We ran GGA-PBE on Ca3Ni2Al7 in R-3m and found that its unit cell volume (hexagonal axes) is 680.0 Å³ and its number of atoms in the cell is 36.
We ran r²SCAN on IrLaGe in No. 109 and found that its unit cell volume is 272.4 Å³ and its number of atoms in the cell is 12.
When AlFeBi₂O₆ in No. 123 is calculated with PET-OMat-S (machine-learned potential), the unit cell volume (10 atoms) is 110.9 Å³.
When CoTc₂B₂ in No. 71 is calculated with r²SCAN, the unit cell volume (Z = 2) is 97.10 Å³.
When A15 Mo3Pt in Pm-3n is calculated with r²SCAN, the unit cell volume is 123.8 Å³ and the number of formula units Z is 2.
When LiCaLaSe3 in Imm2 is calculated with r²SCAN+rVV10, the unit cell volume is 312.7 Å³ and the number of atoms in the cell is 12.
We ran PET-OMat-S (machine-learned potential) on HfGeSi in F222 and found that its unit cell volume (24 atoms) is 410.0 Å³ and its volume per atom is 17.09 Å³.
We ran GGA-PBEsol on post-perovskite MgGeO3 in Cmcm and found that its unit cell volume is 183.3 Å³, its number of formula units Z is 4 and its volume per atom is 9.164 Å³.
When GeSe₂ in No. 122 is calculated with GGA-PBE, the unit cell volume (12 atoms) is 354.8 Å³.
When Al₂Ru₃Ti in No. 164 is calculated with MACE-MPA-0 (machine-learned potential), the unit cell volume is 83.92 Å³ and the number of formula units Z is 1.
When Ba₃As₂Sb in No. 189 is calculated with GGA-PBEsol, the unit cell volume is 445.7 Å³, the number of formula units Z is 2 and the volume per atom is 37.14 Å³.
We ran r²SCAN on SnZnBeGeP₄ in No. 82 and found that its unit cell volume (16 atoms) is 317.9 Å³.
When Ag₄SbSe₅ in No. 87 is calculated with r²SCAN, the unit cell volume is 434.6 Å³ and the number of formula units Z is 2.
We ran HSE on ScBiSe₃ in No. 11 and found that its unit cell volume is 287.4 Å³, its number of atoms in the cell is 10 and its volume per atom is 28.74 Å³.
We ran r²SCAN on Pt₇Rh₁₆Ge in No. 8 and found that its unit cell volume is 681.1 Å³ and its number of formula units Z is 2.
We ran r²SCAN+rVV10 on CdHg₄O₅ in No. 40 and found that its unit cell volume (40 atoms) is 622.0 Å³ and its volume per atom is 15.55 Å³.